Calculated properties

- monoclinic Pd₄Cu₂B (space group C2/m, No. 12): r2SCAN meta-GGA formation energy -0.1 eV atom⁻¹
- monoclinic SrTcN₃ (space group C2/c, No. 15): r2SCAN meta-GGA calculated lowest direct bandgap 1.95 eV
- cubic Cs₂AlF₆ (space group Fm3̄m, No. 225): r2SCAN meta-GGA net magnetic moment μ 0.1 Bohr magnetons per atom
- tetragonal MgS(100) (space group P4₂/mnm, No. 136), 10.2 Å slab: r2SCAN meta-GGA calculated minimum vertical band gap 4.251 eV
- orthorhombic Bi₂MoSbO₈ (space group Cmmm, No. 65): r2SCAN+U average volume per atom 14 Å3/atom
- HP-KB₃O₅ (space group C2/c, No. 15), T/K = 300: r2SCAN meta-GGA cutoff frequency for 50% of the phonon heat transport in 100 nm grains 182 cm-1, cutoff frequency for 90% of the phonon heat transport in 100 nm grains 581 cm-1
- tetragonal TaVRu₂ (space group P4/mmm, No. 123), fixed ZrVRu₂ cell: r2SCAN meta-GGA net magnetic moment μ 0.4 Bohr magnetons per atom
- rhombohedral Zn₃InGaO₆(112̄0) (space group R3m, No. 160), outermost layer Zn₃InGaO₆, subsurface Zn₃InGaO₆, from the bulk band edges: r2SCAN meta-GGA conduction band minimum below the vacuum level 4.5 eV